Calculated properties

1. Pb3BiV3O12 [Cc], on the r2SCAN structure: r2SCANh computed least direct gap 3.69 eV
2. Ag2MgGeSe4 [I-4]: hybrid DFT (HSE06) computed least direct gap 1.58 eV, computed band gap with spin-orbit coupling 1.52 eV